Calculated properties

At the DFT-r2SCAN level, CaO₆Zn₅ (No. 157) shows a lowest zone-center optical phonon frequency (negative if imaginary) of 97.60 cm-1, a mean phonon thermal conductivity κ_ph at a temperature of 300 K of 12.88 W m-1 K-1, a lattice thermal conductivity perpendicular to the c axis at room temperature of 12.35 W m-1 K-1 and a lattice thermal conductivity (κ_xx + κ_yy + κ_zz)/3 at room temperature with one isotope per element of 13.43 W m-1 K-1. According to DFT-r2SCAN, AlAuBaSn₂ (No. 107) has a bare intraband plasma frequency ħω_p of 5.30 eV, a smallest principal value of unscreened ħω_p of 3.71 eV, an energy of the lowest plasmon mode of 11.27 eV, a plasmonic FOM (−Re ε/Im ε) at 633 nm of 0.05, a solar absorptivity of the opaque material of 39 % and a visible light transmission (VLT) through a 10 nm film of 25 %. According to DFT-PBEsol, NaRhPdSb (P4/nmm) has an elastic shear modulus of 40 GPa and a Young's modulus E of 108 GPa. At the DFT-HSE06 level, silver replacing zinc in GaInO₄Zn (No. 160) shows a (2+/+) charge transition level above the VBM of 0.01 eV, a (2+/+) charge transition level below the CBM of 3.02 eV, a (+/0) charge transition level above the VBM of 0.98 eV, a (+/0) charge transition level below the CBM of 2.05 eV, a (0/−) charge transition level above the VBM of 2.13 eV and a (0/−) charge transition level below the CBM of 0.90 eV.